Formula & Symmetry & Method & Remark & Result \\
\hline
MgCu2SiTe4 & I-42m & PET-OMAD-S (machine-learned potential) & - & unit cell volume (Z = 2) 437.3 Å³ \\
TiGaAl & P4/nmm & DFT-PBEsol & - & cell volume 95.05 Å³; number of formula units Z 2 \\
trigonal HTc$_{2}$ & P$\bar{3}$m1 & DFT (r2SCAN) & - & unit cell volume (3 atoms) 30.24 Å³ \\
AgCu2 & P-3m1 & PET-OMAD-S (machine-learned potential) & - & unit cell volume (3 atoms) 39.92 Å³ \\
tetragonal ordered Sn$_{0.5}$Ge$_{0.5}$S$_{2}$ & I$\bar{4}$ & DFT (LDA) & doubtful: it relaxed to a cell whose proportions differ from the given one's by over 8% & conventional cell volume (12 atoms) 282.9 Å³ \\
rhombohedral Pb$_{7}$S$_{4}$Se$_{3}$ & R3m & DFT-PBE & - & unit cell volume (hexagonal axes, 42 atoms) 1187 Å³ \\
rhombohedral GeInP & R3m & DFT-PBEsol & - & unit cell volume (hexagonal axes, 9 atoms) 196.8 Å³; volume per atom 21.87 Å³ \\
zinc-blende AlP & - & PET-OMat-S (machine-learned potential) & - & cell volume 167.1 Å³; number of atoms in the cell 8 \\
tetragonal AgBaCd$_{2}$Si & I4mm & WC & - & volume of the unit cell (Z = 2) 239.2 Å³; volume per atom 23.92 Å³ \\
Tl3NaS2 & P-4m2 & DFT-PBEsol & - & volume of the conventional unit cell (6 atoms) 174.3 Å³ \\
cryolite-type F$_{6}$K$_{3}$Y & P2$_{1}$/c & DFT (r2SCAN) & - & unit cell volume (Z = 2) 369.8 Å³ \\
Cr2GeC MAX phase & P63/mmc & DFT (r2SCAN) & - & unit cell volume 95.36 Å³; number of atoms in the cell 8 \\
orthorhombic AlAuCaSr & Amm2 & r²SCAN+SOC & - & unit cell volume 232.7 Å³; number of formula units Z 2 \\
tetragonal F$_{7}$K$_{3}$Si & P4/mbm & DFT (r2SCAN) & - & volume of the conventional unit cell 321.0 Å³; number of atoms in the cell 22 \\
LaAgGe2Al & I-4m2 & DFT (r2SCAN) & - & volume of the unit cell (10 atoms) 207.9 Å³ \\
cubic AuIn$_{3}$ & Fm$\bar{3}$m & DFT (LDA) & - & unit cell volume (Z = 4) 353.3 Å³ \\
trigonal MoReS$_{2}$Se$_{2}$ & P3m1 & PBE+D3(BJ) & - & cell volume V (6 atoms) 109.0 Å³; volume per atom 18.17 Å³ \\
monoclinic IrPd$_{3}$ & P2$_{1}$/m & MACE-MPA-0 (machine-learned potential) & - & cell volume 120.3 Å³; number of atoms in the cell 8 \\
cubic InLaMgSc & F$\bar{4}$3m & DFT (r2SCAN) & - & unit cell volume 426.2 Å³; number of atoms in the cell 16 \\
HfW7 & P4/mmm & DFT (r2SCAN) & - & unit cell volume (8 atoms) 130.8 Å³ \\
rhombohedral CoO$_{2}$Pt & R$\bar{3}$m & DFT-PBEsol & - & unit-cell volume (hexagonal axes) 121.1 Å³; number of formula units Z 3 \\
PrBiTe2Cl2 & P4mm & SevenNet-0+D3(BJ) (machine-learned potential) & - & volume of the unit cell 168.2 Å³; number of atoms in the cell 6 \\
β-Sn & - & optB86b-vdW & - & volume of the conventional unit cell (4 atoms) 110.8 Å³ \\
monoclinic AlGa$_{2}$O$_{6}$Sc & Cm & DFT-PBE & - & volume of the conventional unit cell (20 atoms) 223.4 Å³ \\